Task: estimate the MN12-SX result for sulfur on the selenium site (S_Se) in AlGa3SeTe5 [Cm, monoclinic] (substituted fraction x = 1/5).
Answer: calculated widest DOS gap near the Fermi level E_F 1.276 eV and calculated HOMO-LUMO gap 1.276 eV

Task: estimate the HSE06 result for BaPbSe2 [R-3m].
Answer: average electron effective mass 0.25 m₀

Task: estimate the r²SCAN result for PtCoSc2 [Fm-3m, cubic].
Answer: Sc 3d partial density of states at the Fermi level per eV per Sc atom 0.31, Co 3d partial density of states at the Fermi level per eV per Co atom 0.097 and Pt 5d partial density of states at the Fermi level per eV per Pt atom 0.073

Task: estimate the r²SCAN result for Ga2Pt4Ca [P4_2/mnm, tetragonal].
Answer: plasma frequency ω_p 5.10 eV, Fermi-surface rms average of v_F 6.98 ×10⁵ m/s, bulk resistivity × electron mean free path 13.7 ×10⁻¹⁶ Ω m², min. plasma freq. 3.86 eV, largest principal plasma frequency 6.94 eV and resistivity × MFP along the best axis 7.55 ×10⁻¹⁶ Ω m²

Q: What does r²SCAN+rVV10 shifted to the HSE06 gap give for GaSiAsS [P3m1]?
A: The n(0) is 2.81, the high-frequency dielectric constant is 7.89, the index of refraction at 589 nm is 3.08, the birefringence Δn at long wavelengths is 0.190, the birefringence (λ = 589 nm) is 0.127 and the absorption threshold for vertical transitions at α = 1 μm⁻¹ is 2.44 eV.

Q: What does r²SCAN+rVV10 with HSE06 band edges give for hydrogen in an interstitial position (H_i) in ZnHgSe2 [Pna2_1, orthorhombic] (at the defect's most favorable μ limit)?
A: The defect formation energy at mid-gap is 1.18 eV.

Task: estimate the Boltzmann equation in r²SCAN+U result for Cu2NiTeO6 [I212121].
Answer: relative contribution of phonon coherences to the lattice thermal conductivity at 300 K (BTE, r2SCAN+U) 54.15 % and mean relative phonon linewidth at 300 K (BTE, r2SCAN+U) 7.18 %

Task: estimate the r²SCAN result for YNi3 [R-3m].
Answer: dω_max/dP 4.6 cm-1/GPa, −d ln ω_max/d ln V 2.19, γ_min for phonon modes with ω ≥ 50 cm-1 0.4 and B 144 GPa

Q: What does r²SCAN+rVV10 give for La4O4Se3 (110) on a CaTe (100) substrate?
A: The ideal work of separation (W_sep) is 0.671 J m⁻², the closest atomic contact across the interface is 2.18 Å and the interface dipole potential is -0.194 eV.

Q: What does PBEsol give for Al2BP2As [I-4m2, tetragonal] (uniaxial strain ∥ [100]: +1%)?
A: The strain energy per atom is 0.802 meV/atom and the σ_uniaxial (tensile > 0) is 1.449 GPa.

Task: estimate the r²SCAN result for AuSc2YN [P4/mmm, tetragonal].
Answer: imaginary part of the dielectric constant due to interband transitions at 0.5 eV 32, imaginary part of the dielectric constant due to interband transitions at 0.75 eV 23, imaginary part of the dielectric constant due to interband transitions at 1 eV 16, imaginary part of the dielectric constant due to interband transitions at 1.25 eV 14, imaginary part of the dielectric constant due to interband transitions at 1.5 eV 13 and imaginary part of the dielectric constant due to interband transitions at 2 eV 12

Task: estimate the r²SCAN+rVV10 result for Pb2Cs2Cl5F [Amm2, orthorhombic].
Answer: m*_DOS (electrons) 0.71 m₀, effective density of states in the conduction band at 300 K 1.5e+19 per cm³, energy distance from the lowest conduction band to the next 0.24 eV, valence-band hole effective mass 0.33 m₀, hole DOS effective mass 0.35 m₀ and hole effective density of states (Nv) at 300 K 5.1e+18 per cm³

Task: estimate the r²SCAN result for Al2ZnMn [I4/mmm, tetragonal].
Answer: Al–Al nearest-neighbor distance 2.70 Å and shortest Mn–Zn bond length 2.70 Å

Q: What does r²SCAN give for Al2PdLa6 [P-62m, hexagonal]?
A: The second-order elastic constant C11 is 60.1 GPa, the second-order elastic constant C12 is 24.2 GPa, the second-order elastic constant C13 is 25.4 GPa, the second-order elastic constant C33 is 42.5 GPa and the second-order elastic constant C44 is 21.9 GPa.

Task: estimate the r²SCAN+U shifted to the HSE06 gap result for Li2CoGaF8 [Cmmm].
Answer: n(0) 1.52, high-frequency dielectric constant 2.30, index of refraction at 589 nm 1.54, birefringence Δn at long wavelengths 0.125, birefringence (λ = 589 nm) 0.142 and Abbe's number 38

Task: estimate the r²SCAN + spin-orbit coupling result for BaAgF5 [P-1] (remark: The undoped crystal's own electrons and holes change the coefficient by 10 μV/K or more up to 10¹⁸ per cm³ at 900 K, and the second set's often at heavier doping and lower temperature too. Those values hang on the gap, and on giving electrons and holes the same relaxation time. r2SCAN usually makes a gap too narrow. HSE06 gives these bands a gap of 2.98 eV).
Answer: S (undoped, τ ∝ 1/DOS, 900 K) 711 μV K⁻¹